Simulation summary

| Compound | Symmetry | Functional | Remark | Result |
|---|---|---|---|---|
| PtSeSO8 | Cm | rVV10 | doubtful: it relaxed to a cell whose proportions differ from the given one's by over 8% | conventional cell volume 305.3 Å³; number of formula units Z 2; volume per atom 13.88 Å³ |
| zinc selenite | Pbca | r2SCAN0 | - | conventional cell volume (Z = 8) 533.6 Å³ |
| BaRu2AsP | I4mm | PET-OMAD-S (machine-learned potential) | - | conventional cell volume (Z = 2) 200.1 Å³ |
| ordered In0.2Ga0.2Al0.6Sb | Cm | PET-OMat-S+D3(BJ) (machine-learned potential) | - | conventional cell volume 602.8 Å³; number of atoms in the cell 20; volume per atom 30.14 Å³ |
| CaInNH2 | P-6m2 | rev-vdW-DF2 | - | conventional cell volume (5 atoms) 100.8 Å³ |
| B3 aluminium phosphide | - | GGA-PBEsol | - | conventional cell volume 164.0 Å³; number of formula units Z 4 |
| CuPt-ordered In0.5Ga0.5As | R3m | r²SCAN | - | conventional cell volume (hexagonal axes) 307.5 Å³; number of atoms in the cell 12; volume per atom 25.62 Å³ |
| HfTi3O8 | R-3m | MACE-MPA-0 (machine-learned potential) | - | conventional cell volume (hexagonal axes) 351.9 Å³; number of formula units Z 3 |
| MgCdSSe | P3m1 | SevenNet-0 (machine-learned potential) | - | conventional cell volume 105.8 Å³; number of atoms in the cell 4 |
| ordered Mo0.5W0.5Co3 | Cmmm | GGA-PBEsol | - | conventional cell volume 180.3 Å³; number of atoms in the cell 16 |
| VW8Mo4 | R-3m | PET-OMAD-S (machine-learned potential) | - | conventional cell volume (hexagonal axes, 39 atoms) 600.0 Å³; volume per atom 15.39 Å³ |
| Sb2AlNAs2 | P-3m1 | GGA-PBEsol | - | conventional cell volume 112.2 Å³; number of atoms in the cell 6; volume per atom 18.70 Å³ |
| PtNiSi2 | Pmn2_1 | MACE-MPA-0 (machine-learned potential) | - | conventional cell volume 110.4 Å³; number of formula units Z 2 |
| InGaAsSb | R3m | PBE+D3(BJ) | - | conventional cell volume (hexagonal axes, 12 atoms) 350.3 Å³; volume per atom 29.19 Å³ |
| MgMnNi4Au2N2 | I4/mmm | r²SCAN | not the ground state | conventional cell volume (Z = 2) 235.0 Å³ |
| BeSnSb2 | I-42d | HSE | - | conventional cell volume (16 atoms) 445.9 Å³; volume per atom 27.87 Å³ |
| Ba2ZrSnO6 | Fm-3m | LDA | - | conventional cell volume 559.4 Å³; number of formula units Z 4 |
| Y3ZrO | Pm-3m | GGA-PBEsol | - | conventional cell volume 108.5 Å³; number of formula units Z 1; volume per atom 21.70 Å³ |
| InGa5BAs7 | R3m | r2SCAN+rVV10 | - | conventional cell volume (hexagonal axes) 925.2 Å³; number of atoms in the cell 42; volume per atom 22.03 Å³ |
| LiMg2Al2PTe4 | Cc | r²SCAN | - | conventional cell volume (40 atoms) 1164 Å³ |
| Sr2SbSnP | P21/m | PET-OMat-S (machine-learned potential) | - | conventional cell volume (10 atoms) 342.1 Å³ |
| Au3TaS3Te | R3m | r²SCAN | - | conventional cell volume (hexagonal axes) 648.7 Å³; number of atoms in the cell 24; volume per atom 27.03 Å³ |
| Na3TaO8 | I-42m | LDA | - | conventional cell volume (Z = 2) 275.8 Å³ |
| Na2PbGeSe4 | Cm | r²SCAN | - | conventional cell volume 408.7 Å³; number of atoms in the cell 16 |
| Ta3MoAs4 | C2 | r2SCAN+SOC | - | conventional cell volume (Z = 2) 272.7 Å³ |
| RbLaP2S6 | P21/c | r2SCAN+rVV10 | - | conventional cell volume 998.4 Å³; number of atoms in the cell 40; volume per atom 24.96 Å³ |
| AgGaPoSe | I212121 | r2SCAN+rVV10 | - | conventional cell volume (Z = 4) 453.0 Å³ |
| Na2CeNpS4 | P2/m | r²SCAN | - | conventional cell volume (8 atoms) 196.0 Å³; volume per atom 24.50 Å³ |
| zinc-blende GaP | F-43m | RPBE+D3 | - | conventional cell volume (8 atoms) 168.5 Å³ |
| MgLa2SnO6 | R-3 | SOGGA | - | conventional cell volume (hexagonal axes) 380.3 Å³; number of formula units Z 3 |
| InAl3Sb4 | Cm | HSE | - | conventional cell volume 490.5 Å³; number of formula units Z 2; volume per atom 30.66 Å³ |
| cubic perovskite TlCaF3 | - | r²SCAN | - | conventional cell volume 87.70 Å³; number of atoms in the cell 5; volume per atom 17.54 Å³ |